DFT results

[PET-OMAD-S (machine-learned potential)] In5N2PAs2 (space group R3m): frequency of the lowest Γ-point optical mode (negative values denote imaginary frequencies) = 23.18 cm^-1
[PBEsol] Ga₂NiZr₆ (space group P6̄2m), 4 GPa: frequency of the lowest Γ-point optical mode (negative values denote imaginary frequencies) = 108.4 cm^-1
[BEEF-vdW] tetragonal platinum monosulfide, [110], [001] shear strain component = +1.5%: frequency of the lowest Γ-point optical mode (negative values denote imaginary frequencies) = 100.6 cm^-1
[PBEsol] niobium diphosphide (space group C2/m), +3.6% strain applied along the [010] axis: frequency of the lowest Γ-point optical mode (negative values denote imaginary frequencies) = 157.1 cm^-1
[PBEsol] ZnAg₂Sc₃ (space group P4/mmm), in the unit cell of Sc₃Ni₂Zn: frequency of the lowest Γ-point optical mode (negative values denote imaginary frequencies) = 101.6 cm^-1
[PET-OMat-S+D3(BJ) (machine-learned potential)] ordered Mg₀.₅Zn₀.₅S₀.₂₅Se₀.₇₅ (space group P3m1): frequency of the lowest Γ-point optical mode (negative values denote imaginary frequencies) = 37.75 cm^-1
[HSE06] InAu₂Sr (space group R3̄m): frequency of the lowest Γ-point optical mode (negative values denote imaginary frequencies) = 51.12 cm^-1
[MACE-MPA-0 (machine-learned potential)] Cd₂PbS₃ (space group Imm2): frequency of the lowest Γ-point optical mode (negative values denote imaginary frequencies) = 25.62 cm^-1
[PET-OMat-S (machine-learned potential)] stannite-type copper manganese tin sulfide, (110) biaxial strain, ε = +1%: frequency of the lowest Γ-point optical mode (negative values denote imaginary frequencies) = 71.92 cm^-1
[r2SCAN] CuRb₃I₂ (space group Immm), (001) biaxial strain, ε = +0.5%: frequency of the lowest Γ-point optical mode (negative values denote imaginary frequencies) = 35.98 cm^-1
[PET-OMat-S (machine-learned potential)] Zr3AgAu5Al3 (space group Imm2): frequency of the lowest Γ-point optical mode (negative values denote imaginary frequencies) = 36.30 cm^-1
[PBEsol] Pt₂LuLa (space group Amm2): frequency of the lowest Γ-point optical mode (negative values denote imaginary frequencies) = 66.40 cm^-1
[PET-OMat-S (machine-learned potential)] Au₈Mo (space group I4/mmm): frequency of the lowest Γ-point optical mode (negative values denote imaginary frequencies) = 52.47 cm^-1
[PBEsol] Tl₂MgSrCl₆ (space group R3̄): frequency of the lowest Γ-point optical mode (negative values denote imaginary frequencies) = 34.34 cm^-1, average high-frequency dielectric constant = 3.457, long-wavelength refractive index n∞ averaged over polarisation directions = 1.859, ne − no = -0.041
[PET-MAD-S 1.6 (machine-learned potential)] ordered Cd₀.₆Hg₀.₄S₀.₈Te₀.₂ (space group Imm2), (100) biaxial strain, ε = +1.5%: frequency of the lowest Γ-point optical mode (negative values denote imaginary frequencies) = 21.09 cm^-1
[rVV10] Zr₂WS₃Se₃ (space group P3m1): frequency of the lowest Γ-point optical mode (negative values denote imaginary frequencies) = 23.71 cm^-1